DFT results

| Crystal | Space group | Theory | Maximum polar-mode LO frequency ω_LO [cm⁻¹] |
|---|---|---|---|
| Ce3BeCrS7 (cerium beryllium chromium sulfide) | P63, #173 | r²SCAN+U and PBEsol+U | 534 |
| Y2MoO6 (yttrium molybdenum oxide) | P42/mnm, #136 | r²SCAN | 754 |
| SrZnIrO5 (strontium zinc iridium oxide) | C2/c, #15 | r²SCAN and HSE06 | 809 |
| Ag2GeTeS2 | Imm2, #44 | r²SCAN and r²SCAN+rVV10 | 419 |
| ScMo2O7F | P2/c, #13 | r²SCAN | 999 |
| BeSb2 (beryllium antimonide) | C2/c, #15 | r²SCAN and r²SCAN+rVV10 | 534 |
| Sr4FeRuO8 (strontium iron ruthenium oxide) | Cmmm, #65 | r²SCAN+U and HSE06 | 756 |
| Ba2PdHfO6 (barium palladium hafnium oxide) | Fm-3m, #225 | r²SCAN | 693 |
| LiTlHPO3 | C2, #5 | r²SCAN and r²SCAN+rVV10 | 2353 |
| nickel selenite | Pnma, #62 | r²SCAN+U and HSE06 | 796 |
| NiZrF6 (nickel zirconium fluoride) | R-3, #148 | r²SCAN+U and HSE06 | 653 |
| LiPr2(CN2)2F3 | C2/c, #15 | r²SCAN | 2197 |
| MnFe3Te4 | Cm | r²SCAN+U and HSE06 | 222 |
| potassium holmium double tungstate | C2/c, #15 | r²SCAN | 946 |
| CH3LiO3 | Pna21 | r²SCAN and r²SCAN+rVV10 | 3494 |
| MnFeV4O12 (manganese iron vanadium oxide) | C2, #5 | r²SCAN+U and HSE06 | 1013 |